Computed values

At the r2SCAN meta-GGA level, Fe2RuGe (F-43m) shows a site moments (Ru) of 0.37 μB and a site moments (Ge) of -0.05 μB. According to r2SCAN meta-GGA, monoclinic Li2CuNpSe4 (P2/m, No. 10) has a site moments (Cu) of -0.32 μB and a site moments (Np) of 2.99 μB. According to r2SCAN+rVV10, monoclinic Rb3Ce2ScS6 (C2/m, No. 12) has a site moments (Ce) of 0.99 μB.